Within hybrid DFT (HSE06), the (V(O) + N(O)) complex in rutile GeO2 (remark: N_O–v_O(+4) may not be converged) is found to have a trap level Et − Ev (4+/2+) of 0.16 eV and a trap depth Ec − Et (4+/2+) of 3.58 eV.
An O(N) center in BeCN2 in I-42d, No. 122 was studied in DD-RSH-CAM, where its trap level Et − Ev (+/-) equals 3.87 eV and its trap depth Ec − Et (+/-) equals 3.38 eV.